Computed values

Within PET-OMat-S (machine-learned potential), Co₂Rh (space group No. 164) is found to have a cell volume of 36.60 Å³ and a number of atoms in the cell of 3.
Within DFT-PBE, Ni₁₆P₇Sm₆ (space group No. 225) is found to have a cell volume of 1619 Å³, a number of atoms in the cell of 116 and a volume per atom of 13.96 Å³.
Within DFT (r2SCAN), Ba2NdBiO6 (space group C2/m) is found to have a cell volume (Z = 2) of 334.4 Å³.
Within r2SCAN+rVV10, Nb₂Se₄V (space group No. 12) is found to have a cell volume of 274.4 Å³ and a number of atoms in the cell of 14.
Within PW91, L10 GaMn (space group No. 123) is found to have a cell volume of 26.97 Å³ and a number of atoms in the cell of 2.
Within hybrid DFT (HSE06), barium zirconium borate (BaZr(BO₃)₂) (space group No. 167) is found to have a cell volume (hexagonal axes) of 791.4 Å³, a number of atoms in the cell of 60 and a volume per atom of 13.19 Å³.
AlCHo₃ (space group No. 221) was studied in DFT (r2SCAN), where its cell volume (5 atoms) equals 113.3 Å³.
t-zirconium oxide was studied in DFT-PBE, where its cell volume (6 atoms) equals 69.63 Å³.
CoCr₂Li₂O₆ (space group No. 12) was studied in r2SCAN+U, where its cell volume (22 atoms) equals 203.5 Å³.
O₈Pb₂SiSn (space group No. 12) was studied in PET-OMAD-S (machine-learned potential), where its cell volume equals 286.1 Å³ and its number of formula units Z equals 2.
Within DFT (r2SCAN), Ni₄Pt₃ (space group No. 71) is found to have a cell volume (14 atoms) of 178.8 Å³.
CuPr₂Sn₄ (space group No. 62) was studied in DFT-PBEsol, where its cell volume equals 696.1 Å³ and its number of formula units Z equals 4.
FeMg₃O₄ (space group No. 221) was studied in DFT-PBEsol, where its cell volume (Z = 1) equals 75.34 Å³.
Within DFT (r2SCAN), BaPt2GeBi (space group P21/m) is found to have a cell volume (Z = 2) of 234.9 Å³.
C₁₀H₆CoN₆NaO₈ (space group No. 2) was studied in r2SCAN+rVV10, where its cell volume equals 329.6 Å³ and its number of atoms in the cell equals 32.
Within DFT-PBEsol, half-Heusler PtSbTb is found to have a cell volume (Z = 4) of 279.9 Å³.
Within PET-OMAD-S (machine-learned potential), In2PSb (space group R3m) is found to have a cell volume (hexagonal axes) of 357.3 Å³, a number of formula units Z of 3 and a volume per atom of 29.77 Å³.
SrTiO3 (space group R3m) was studied in MACE-MPA-0 (machine-learned potential), where its cell volume (hexagonal axes, Z = 3) equals 185.6 Å³.
Within DFT (r2SCAN), AgCaLa (space group No. 189) is found to have a cell volume (9 atoms) of 280.7 Å³.
Within DFT (r2SCAN), In₂RbSe₄Tl (space group No. 187) is found to have a cell volume (Z = 1) of 224.1 Å³ and a volume per atom of 28.01 Å³.
Within MACE-MPA-0 (machine-learned potential), hexagonal dicobalt germanide (space group No. 194) is found to have a cell volume of 69.97 Å³ and a number of formula units Z of 2.
C₄Ta₄Ti (space group No. 87) was studied in PET-OMat-S (machine-learned potential), where its cell volume (18 atoms) equals 219.9 Å³.
Ag₃Cl₄Li (space group No. 12) was studied in PET-OMat-S+D3(BJ) (machine-learned potential), where its cell volume (Z = 2) equals 316.8 Å³.
MnAsO₄·H₂O (space group No. 15) was studied in r2SCAN+U, where its cell volume equals 384.5 Å³ and its number of formula units Z equals 4.
YbPd3B2 (space group P6/mmm) was studied in r2SCAN-L, where its cell volume equals 82.79 Å³, its number of formula units Z equals 1 and its volume per atom equals 13.80 Å³.
Within DFT (LDA), B1 zinc(II) oxide is found to have a cell volume (8 atoms) of 74.54 Å³ and a volume per atom of 9.318 Å³.
Within DFT (r2SCAN), HfO₆PbSr₂ (space group No. 25) is found to have a cell volume of 145.2 Å³ and a number of formula units Z of 1.
Al₂Ti (space group No. 65) was studied in DFT (r2SCAN), where its cell volume (12 atoms) equals 188.6 Å³.
Within DFT-PBEsol, VTa2C3 (space group P-3m1) is found to have a cell volume of 123.3 Å³ and a number of formula units Z of 2.
Ag₁₅N₃₂P₁₅SiZn (space group No. 82) was studied in DFT-PBEsol, where its cell volume equals 1390 Å³, its number of atoms in the cell equals 128 and its volume per atom equals 10.86 Å³.
Within r2SCAN0, NaLuS2 (space group R-3m) is found to have a cell volume (hexagonal axes) of 259.4 Å³ and a number of formula units Z of 3.
ThTeF2 (space group Pmmn) was studied in DFT-PBEsol, where its cell volume equals 151.5 Å³, its number of formula units Z equals 2 and its volume per atom equals 18.94 Å³.